When KYO2 (R-3m, no. 166) is calculated with DFT (r2SCAN), the volume of the conventional unit cell (hexagonal axes) is 192.5 Å³ and the number of formula units Z is 3.

We ran hybrid DFT (HSE06) on Zn2SnSiO6 (R3, no. 146) and found that its cell volume (hexagonal axes) is 293.2 Å³ and its number of atoms in the cell is 30.

When C3H9ISn (P2_1/m, no. 11) is calculated with HSE06+D3, the cell volume (Z = 2) is 396.9 Å³.

When In4GaAs3Sb2 (Imm2) is calculated with DFT (r2SCAN), the conventional cell volume is 486.7 Å³, the number of formula units Z is 2 and the volume per atom is 24.33 Å³.

When rock-salt PbTe is calculated with DFT-PBEsol, the unit cell volume is 266.5 Å³ and the number of atoms in the cell is 8.

We ran rSCAN on YGa2 (P6/mmm) and found that its unit cell volume is 62.51 Å³ and its number of formula units Z is 1.

When B20 RuGe (P2_13, no. 198) is calculated with MACE-MPA-0 (machine-learned potential), the unit cell volume (8 atoms) is 117.0 Å³.

When CsAuS (Cmcm, no. 63) is calculated with vdW-DF-cx, the conventional cell volume is 386.4 Å³ and the number of atoms in the cell is 12.